Simulation summary

compound & symmetry & lab value & theory & formation energy [eV per atom] \\
\hline
RaPdH$_{3}$ & I4/mmm, #139 & - & HSE06 & -0.49 \\
UV$_{2}$O$_{8}$ & C2/m, #12 & - & r²SCAN & -2.71 \\
AlIn$_{2}$N$_{2}$P & I-4m2, #119 & - & PBEsol & -0.34 \\
NaI & P6$_{3}$/mmc, #194 & NaI (rock salt (B1), Fm-3m): formation enthalpy -287.9 kJ/mol (298 K) & r²SCAN+rVV10 & -1.47 \\
PdTe$_{5}$ & P4/mmm, #123 & - & PBEsol & 0.00 \\
CaPb$_{2}$Br$_{6}$ & P-62m, #189 & - & r²SCAN+rVV10 & -1.44 \\
Tc$_{2}$MnSi & Fm-3m, #225 & - & r²SCAN & -0.42 \\
Li2BaGeSe4 & I-42m & - & HSE06 & -1.30 \\
Na$_{2}$Cu$_{2}$TeO$_{6}$ & C2/m, #12 & - & PBE & -1.08 \\
LiPrOSe & P4/nmm & - & PBE & -2.32 \\
MoGe & P213 & - & r²SCAN & -0.07 \\
RbSnSb & Imm2, #44 & - & HSEsol & -0.30 \\
Al$_{2}$PAs & R3m, #160 & - & PET-OMAD-S (machine-learned potential) & -0.49 \\
NbI$_{3}$Br$_{2}$ & P-1, #2 & - & r²SCAN+rVV10 & -0.71 \\
Ru$_{2}$Al$_{3}$ & I4/mmm, #139 & - & PBE & -0.68 \\
HfTi$_{4}$MnSb$_{2}$ & I4/mcm, #140 & - & r²SCAN & -0.38 \\